Calculated properties

NiCu7Zn4 in P-1, neutral missing copper atom (next to 6 Cu and 6 Zn), 24 atoms per supercell, pure elements as reference / LDA (remark: doubtful: it includes the strain energy of another functional's geometry) / E_form: 1.0 eV
RbCdIrIBr3Cl2 in P1 / GGA-PBEsol / compression modulus: 15 GPa
ThTe2I2 in C2/m / r2SCAN+rVV10 / average QTAIM atomic volume of Th: 22.7 Å^3 / average QTAIM atomic volume of Te: 42.3 Å^3 / average QTAIM atomic volume of I: 45.4 Å^3
La2Al2GeS8 in Cmc2_1 / r²SCAN / ν of the strongest IR band: 467 1/cm / maximum IR mode intensity: 650 km/mol / total infrared intensity: 6159 km/mol / highest polar LO phonon frequency: 502 1/cm